Simulation summary

BaDyCuTe3 (space group Cmcm) was studied in r²SCAN+rVV10, where its Ba-site Vzz equals -2.21 ×10²¹ V/m², its electric field gradient asymmetry η at the barium nucleus equals 0.74, its absolute value of the nuclear quadrupole coupling constant of barium equals 12.6 MHz, its highest zero-field quadrupole resonance frequency of the Ba nuclei equals 6.85 MHz, its Cu-site Vzz equals -0.57 ×10²¹ V/m² and its electric field gradient asymmetry η at the copper nucleus equals 0.96.
Within GGA-PBEsol, ordered Ga0.4Al0.6Sb0.6As0.4 (space group Imm2) is found to have a mean atomic volume of 26.3 Å³/atom.
the LaRu2(110) (Fd-3m)/ZnSnF6(01-12) (R-3) contact was studied in r²SCAN+rVV10 with HSE06 band edges (remark: this method failed a lab check: a barrier's change between two metals on one substrate), where its φBn equals 0.302 eV and its φBp equals 6.02 eV.
The (100) surface of half-Heusler YNiBi (space group F-43m) (ending in Ni over YBi, from the bulk band edges) was studied in r²SCAN, where its surface electron affinity χ equals 3.41 eV.
Cs2NaVO4 (space group P2_1/m) was studied in r²SCAN, where its computed energy band gap equals 4.37 eV.
Within HSE, Cs5NaCl6 (space group C2/m) is found to have a computed energy band gap of 6.06 eV.
Within r²SCAN, NbVSnC (space group P-3m1) is found to have a DOS at the Fermi level of 0.52 per eV per atom.
a Ge7Si25(0 0 1) slab (space group P1) (outermost layer GeSi3, subsurface GeSi3 and 4 Si, from the bulk band edges) was studied in HSE, where its surface ionization potential equals 5.18 eV.
BiMo2S2 (space group P21/m) was studied in r²SCAN, where its stiffness matrix element C11 equals 117 GPa, its stiffness matrix element C12 equals 48.3 GPa, its stiffness matrix element C13 equals 44.1 GPa, its stiffness matrix element C22 equals 177 GPa, its stiffness matrix element C23 equals 38.7 GPa and its stiffness matrix element C33 equals 136 GPa.
Within r²SCAN+U, AgCuCd2F8 (space group P-1) is found to have a Cd-site Vzz of 2.00 ×10²¹ V/m² and an electric field gradient asymmetry η at the cadmium nucleus of 0.69.
Within r²SCAN, Zr5Ti7O24 (space group P2) is found to have an electron m* at 4° relative to the a axis of 3.4 m0 and an electron effective mass me* at 4° from the (001) normal of 28 m0.
GaBi4Se7 (space group P-3m1) was studied in GFN1-xTB (tight binding), where its bulk modulus equals 48 GPa.
Within HSE, Al(NH3)2F3 (space group C2/m) is found to have a computed min. direct gap of 8.16 eV and a computed band-gap energy (incl. SOC) of 8.16 eV.
A substitutional nitrogen impurity at the oxygen site paired with the oxygen vacancy in cubic indium sesquioxide was studied in HSE (remark: the host may rearrange around N_O–v_O(+6); N_O–v_O(+6) may not be converged; the host may rearrange around N_O–v_O(+4)), where its trap level Et − Ev (6+/4+) equals 0.46 eV and its trap depth Ec − Et (6+/4+) equals 2.14 eV.
a V3B2/β-Ga2O3(100) Schottky contact was studied in r²SCAN with HSE06 band edges (remark: this method failed its lab check), where its φBn equals 0.14 eV and its φBp equals 4.04 eV.
Electrons in LiSrAl3N4 (strontium lithium nitridoaluminate) (space group P-1) was studied in HSE06 with spin–orbit coupling, where its 900 K Seebeck coefficient when doped to 1e+18 carriers per cubic centimeter equals -607 μV/K, its 900 K Seebeck coefficient when doped to 1e+19 carriers per cubic centimeter equals -411 μV/K, its 900 K Seebeck coefficient when doped to 1e+20 carriers per cubic centimeter equals -235 μV/K and its 900 K Seebeck coefficient when doped to 1e+21 carriers per cubic centimeter equals -105 μV/K.